Calculated properties

Calculations on RbAg(NO$_{3}$)$_{2}$ in P2$_{1}$/c with DFT-r2SCAN yield an average vibrational frequency of the rubidium atoms of 79 cm-1, an average vibrational frequency of the silver atoms of 73 cm-1, an average vibrational frequency of the nitrogen atoms of 923 cm-1 and an average vibrational frequency of the oxygen atoms of 458 cm-1.

Calculations on CoMnCrO$_{4}$ in P4$_{1}$22 with r2SCAN+U yield a ⟨ω$_{ph}$⟩ of 379 cm-1, a Debye temperature θ$_{D}$ from the average phonon frequency of 727 K, a maximum phonon gap width Δω$_{max}$ of 0 cm-1, a zero-point energy (ZPE) of 70.5 meV/atom and a mass-specific isochoric heat capacity at 298 K of 0.568 J/g·K.

With DFT-r2SCAN, we obtain for orthorhombic perovskite NaMgF$_{3}$ an average vibrational frequency of the sodium atoms of 184 cm-1, an average vibrational frequency of the magnesium atoms of 364 cm-1 and an average vibrational frequency of the fluorine atoms of 287 cm-1.

Calculations on α-HfF$_{4}$ with DFT-r2SCAN yield an average vibrational frequency of the hafnium atoms of 179 cm-1 and an average vibrational frequency of the fluorine atoms of 335 cm-1.

With DFT-r2SCAN, we obtain for AuCu3-type ScIn$_{3}$ an average vibrational frequency of the scandium atoms of 159 cm-1 and an average vibrational frequency of the indium atoms of 97 cm-1.

With r2SCAN+U+rVV10, we obtain for Mn$_{3}$In$_{2}$F$_{8}$ in C2/m an average vibrational frequency of the manganese atoms of 199 cm-1, an average vibrational frequency of the indium atoms of 74 cm-1 and an average vibrational frequency of the fluorine atoms of 243 cm-1.

Calculations on K$_{3}$MoO(SH)S$_{3}$ in Pmn2$_{1}$ with r2SCAN+rVV10 yield an average vibrational frequency of the potassium atoms of 114 cm-1, an average vibrational frequency of the molybdenum atoms of 246 cm-1, an average vibrational frequency of the oxygen atoms of 423 cm-1, an average vibrational frequency of the hydrogen atoms of 1114 cm-1 and an average vibrational frequency of the sulfur atoms of 204 cm-1.

With DFT-r2SCAN, we obtain for TlBi$_{3}$F$_{10}$ in Fm$\bar{3}$m an average vibrational frequency of the thallium atoms of 40 cm-1, an average vibrational frequency of the bismuth atoms of 111 cm-1 and an average vibrational frequency of the fluorine atoms of 221 cm-1.

Calculations on GeV$_{4}$Te$_{4}$S$_{4}$ in F$\bar{4}$3m with DFT-r2SCAN yield a ⟨ω$_{ph}$⟩ of 193 cm-1, a Debye temperature θ$_{D}$ from the average phonon frequency of 370 K, a maximum phonon gap width Δω$_{max}$ of 42 cm-1, a zero-point energy (ZPE) of 35.9 meV/atom and a mass-specific isochoric heat capacity at 298 K of 0.325 J/g·K.

Calculations on Mg2ZnBN3 in P63/mmc with DFT-r2SCAN yield an average vibrational frequency of the magnesium atoms of 321 cm-1, an average vibrational frequency of the zinc atoms of 179 cm-1, an average vibrational frequency of the boron atoms of 780 cm-1 and an average vibrational frequency of the nitrogen atoms of 550 cm-1.

With r2SCAN+rVV10, we obtain for Bi$_{2}$Sb$_{2}$S$_{3}$ in R$\bar{3}$m an average vibrational frequency of the bismuth atoms of 73 cm-1, an average vibrational frequency of the antimony atoms of 112 cm-1 and an average vibrational frequency of the sulfur atoms of 183 cm-1.

Calculations on Fr$_{2}$SrV$_{4}$O$_{12}$ in P4/mmm with r2SCAN+U yield an average vibrational frequency of the francium atoms of 53 cm-1, an average vibrational frequency of the strontium atoms of 117 cm-1, an average vibrational frequency of the vanadium atoms of 414 cm-1 and an average vibrational frequency of the oxygen atoms of 409 cm-1.

Calculations on Ba$_{3}$PtAl$_{10}$O$_{20}$ in C2/m with DFT-r2SCAN yield an average vibrational frequency of the barium atoms of 99 cm-1, an average vibrational frequency of the platinum atoms of 212 cm-1, an average vibrational frequency of the aluminum atoms of 465 cm-1 and an average vibrational frequency of the oxygen atoms of 487 cm-1.

With r2SCAN+rVV10, we obtain for Ag$_{2}$Bi$_{2}$Al$_{2}$S$_{3}$Cl$_{8}$ in P$\bar{6}$2c an average vibrational frequency of the silver atoms of 76 cm-1, an average vibrational frequency of the bismuth atoms of 78 cm-1, an average vibrational frequency of the aluminum atoms of 360 cm-1, an average vibrational frequency of the sulfur atoms of 262 cm-1 and an average vibrational frequency of the chlorine atoms of 158 cm-1.

With DFT-r2SCAN, we obtain for KCd(CO$_{3}$)F in P$\bar{6}$c2 an average vibrational frequency of the potassium atoms of 121 cm-1, an average vibrational frequency of the cadmium atoms of 127 cm-1, an average vibrational frequency of the carbon atoms of 1004 cm-1, an average vibrational frequency of the oxygen atoms of 495 cm-1 and an average vibrational frequency of the fluorine atoms of 200 cm-1.

Calculations on BaCr$_{4}$S$_{7}$ in P2$_{1}$/c with DFT-r2SCAN yield an average vibrational frequency of the barium atoms of 64 cm-1, an average vibrational frequency of the chromium atoms of 225 cm-1 and an average vibrational frequency of the sulfur atoms of 255 cm-1.

With r2SCAN+rVV10, we obtain for Cs$_{2}$NbI$_{2}$Br$_{4}$ in I4/mmm an average vibrational frequency of the cesium atoms of 48 cm-1, an average vibrational frequency of the niobium atoms of 161 cm-1, an average vibrational frequency of the iodine atoms of 78 cm-1 and an average vibrational frequency of the bromine atoms of 96 cm-1.

With DFT-r2SCAN, we obtain for CaAl$_{2}$As$_{2}$O$_{7}$ in R32 an average vibrational frequency of the calcium atoms of 184 cm-1, an average vibrational frequency of the aluminum atoms of 485 cm-1, an average vibrational frequency of the arsenic atoms of 239 cm-1 and an average vibrational frequency of the oxygen atoms of 462 cm-1.

Calculations on Ga2SiS in I-42d with DFT-r2SCAN yield an average vibrational frequency of the gallium atoms of 159 cm-1, an average vibrational frequency of the silicon atoms of 334 cm-1 and an average vibrational frequency of the sulfur atoms of 245 cm-1.

With DFT-r2SCAN, we obtain for Cs$_{3}$PO$_{4}$ in Pnma an average vibrational frequency of the cesium atoms of 67 cm-1, an average vibrational frequency of the phosphorus atoms of 611 cm-1 and an average vibrational frequency of the oxygen atoms of 432 cm-1.

Calculations on La2AlN3 in C2/c with DFT-r2SCAN yield an average vibrational frequency of the lanthanum atoms of 127 cm-1, an average vibrational frequency of the aluminum atoms of 433 cm-1 and an average vibrational frequency of the nitrogen atoms of 424 cm-1.

With r2SCAN+U, we obtain for BaNiF$_{5}$ in P2$_{1}$2$_{1}$2$_{1}$ an average vibrational frequency of the barium atoms of 97 cm-1, an average vibrational frequency of the nickel atoms of 325 cm-1 and an average vibrational frequency of the fluorine atoms of 296 cm-1.

Calculations on ZnCr$_{5}$S$_{8}$ in I$\bar{4}$m2 with DFT-r2SCAN yield an average vibrational frequency of the zinc atoms of 147 cm-1, an average vibrational frequency of the chromium atoms of 225 cm-1 and an average vibrational frequency of the sulfur atoms of 272 cm-1.

With DFT-r2SCAN, we obtain for PdP$_{2}$O$_{7}$ in P2$_{1}$/c an average vibrational frequency of the palladium atoms of 269 cm-1, an average vibrational frequency of the phosphorus atoms of 619 cm-1 and an average vibrational frequency of the oxygen atoms of 532 cm-1.